Compound; Symmetry; Method; Undoped Seebeck coefficient at 900 K [μV/K]
chalcopyrite CdGeP2; I-42d; HSE06 + SOC; -474
ordered GeSe0.25S0.75; P-1; HSE06 + SOC; -423